formula & space group & system & functional & result \\
\hline
CdTiNb2O8 & P2 & - & HSE06 hybrid DFT & computed minimum direct band gap 4.12 eV; computed E$_{g}$^SOC 4.05 eV \\
CdZnGeSe$_{4}$ & I$\bar{4}$, tetragonal & under uniaxial strain of +1.2% in the [100] direction & DFT (PBEsol) & lowest q = 0 optical phonon frequency ν$_{opt}$ (minus sign if imaginary) 61.83 cm-1 \\